Computed values

crystal & theory & remark & result \\
\hline
GaN/Al$_x$Ga$_{1-x}$N (x = 0.375) heterostructure, strained to Al$_{0.375}$Ga$_{0.625}$N (10−10) & HSE06+SOC & - & conduction-band edge of the second layer above that of the first layer 0.372 eV; calculated energy gap of the first layer 3.35 eV; calculated energy gap of the second layer 4.04 eV \\
β-Ga$_2$O$_3$/β-AlIn$_x$Ga$_{1-x}$O$_3$ (x = 0.25) heterostructure, strained to β-AlIn$_{0.25}$Ga$_{0.75}$O$_3$ (001) & a dielectric-dependent hybrid+SOC & - & conduction-band edge of the second layer above that of the first layer 0.517 eV; calculated energy gap of the first layer 5.100 eV; calculated energy gap of the second layer 5.753 eV \\
ZnS$_{1-x}$Te$_x$ (x = 0.4375)/MgS$_{0.8125}$Se$_{0.125}$Te$_{0.0625}$ heterostructure, strained to ZnSe$_{0.9375}$Te$_{0.0625}$ (001) & HSE06+SOC & - & conduction-band edge of the second layer above that of the first layer 0.147 eV; valence-band edge of the first layer above that of the second layer 1.220 eV; calculated energy gap of the first layer 2.211 eV; calculated energy gap of the second layer 3.579 eV \\
KNbO$_3$/KNb$_x$Sb$_{1-x}$O$_3$ (x = 0.5) heterostructure, strained to KNb$_{0.5}$Sb$_{0.5}$O$_3$ (001) & a dielectric-dependent hybrid+SOC & this method failed a lab check: barrier for electrons & conduction-band edge of the second layer above that of the first layer 1.174 eV \\
GaP$_{1-x}$Sb$_x$ (x = 0.625)/AlP heterostructure, strained to GaAs$_{0.977}$P$_{0.023}$ (001) & HSE06+SOC & - & conduction-band edge of the second layer above that of the first layer -0.599 eV; valence-band edge of the first layer above that of the second layer 1.59 eV; calculated energy gap of the first layer 0.903 eV; calculated energy gap of the second layer 1.90 eV \\
SrZr0.25Hf0.75O3/La0.5Bi0.5Sc0.5Lu0.5O3 on PrScO3(001) & a dielectric-dependent hybrid+SOC & this method failed a lab check: barrier for electrons & conduction-band edge of the second layer above that of the first layer -1.098 eV \\
Hg$_x$Cd$_{1-x}$S (x = 0.4375)/Hg$_x$Cd$_{1-x}$S (x = 0.625) heterostructure, strained to InP (001) & HSE06+SOC & - & conduction-band edge of the second layer above that of the first layer -0.208 eV; valence-band edge of the first layer above that of the second layer -0.134 eV; calculated energy gap of the first layer 1.268 eV; calculated energy gap of the second layer 0.926 eV \\
β-(In$_x$Ga$_{1-x}$)$_2$O$_3$ (x = 0.125)/β-Al$_{0.25}$In$_{0.25}$Ga$_{1.5}$O$_3$ heterostructure, strained to β-Al$_{0.25}$In$_{0.25}$Ga$_{1.5}$O$_3$ (001) & a dielectric-dependent hybrid+SOC & - & conduction-band edge of the second layer above that of the first layer 0.160 eV; calculated energy gap of the first layer 4.781 eV; calculated energy gap of the second layer 4.929 eV \\
LaAl$_x$Sc$_{1-x}$O$_3$ (x = 0.25)/KTaO$_3$ heterostructure, strained to KTaO$_3$ (001) & a dielectric-dependent hybrid+SOC & this method failed a lab check: barrier for electrons & conduction-band edge of the second layer above that of the first layer -2.595 eV \\
PbZrO$_3$/BaZrO$_3$ heterostructure, strained to BaZrO$_3$ (001) & a dielectric-dependent hybrid+SOC & this method failed a lab check: barrier for electrons & conduction-band edge of the second layer above that of the first layer 1.280 eV \\
Al$_x$Ga$_{1-x}$P (x = 0.125)/Al$_x$Ga$_{1-x}$P (x = 0.5) heterostructure, strained to Al$_{0.5}$Ga$_{0.5}$P (001) & HSE06+SOC & - & conduction-band edge of the second layer above that of the first layer -0.211 eV; valence-band edge of the first layer above that of the second layer 0.231 eV; calculated energy gap of the first layer 2.21 eV; calculated energy gap of the second layer 2.23 eV \\
GaP$_{1-x}$Sb$_x$ (x = 0.0625)/Al$_x$Ga$_{1-x}$P (x = 0.875) heterostructure, strained to Al$_{0.3125}$Ga$_{0.6875}$P (110) & HSE06+SOC & - & conduction-band edge of the second layer above that of the first layer -0.465 eV; valence-band edge of the first layer above that of the second layer 0.779 eV; calculated energy gap of the first layer 1.898 eV; calculated energy gap of the second layer 2.212 eV \\